Calculated properties

compound & symmetry & functional & result \\
\hline
orthorhombic Lu$_2$Se$_3$ & #62 & r2SCAN+rVV10 & unit cell volume 486.0 Å³; number of formula units Z 4; volume per atom 24.30 Å³ \\
Ge3Si3N8 & P-6 & GGA-PBE & unit cell volume 164.2 Å³; number of formula units Z 1 \\